DFT results

* Al5InN6 [P31m]: PBE volume of the unit cell 136.9 Å³, number of atoms in the cell 12
* Ga5N2Sb2As [C2]: PBEsol volume of the unit cell (20 atoms) 380.7 Å³, volume per atom 19.04 Å³
* Cd2SSe [P4/nmm]: rev-vdW-DF2 unit cell volume 174.5 Å³, number of formula units Z 2
* Ta7B2C6 [P-3m1]: r2SCAN unit cell volume (15 atoms) 160.5 Å³
* HgSnS [P21/m]: r2SCAN+rVV10 cell volume V 164.9 Å³, number of formula units Z 2, volume per atom 27.48 Å³
* Mg4Fe2O7 [Cmce]: PBE+U unit cell volume 555.4 Å³, number of atoms in the cell 52
* Hf4C3N [Cmmm]: LDA conventional cell volume 188.7 Å³, number of formula units Z 2, volume per atom 11.79 Å³
* antiperovskite Sc3AlC [Pm-3m]: PBEsol volume of the unit cell 89.15 Å³, number of formula units Z 1
* MnPb2 [I4/mcm]: N12 (remark: not the ground state) cell volume (Z = 4) 265.0 Å³
* CoScTe [F-43m]: PBEsol unit cell volume (Z = 4) 213.0 Å³
* PdNi3In2 [P-6m2]: PBE cell volume (Z = 1) 100.8 Å³
* CaI2 [P-3m1]: r2SCAN unit-cell volume (Z = 1) 128.2 Å³